DFT results

Q: What does r²SCAN+rVV10 with HSE06 band edges give for F on Se's site in As2SeS2 (P21/c)?
A: The (+/0) defect level above the top of the valence band is 1.02 eV, the donor ionization energy (+/0) is 0.78 eV, the acceptor ionization energy (0/−) is 1.28 eV and the (0/−) defect level below the bottom of the conduction band is 0.51 eV.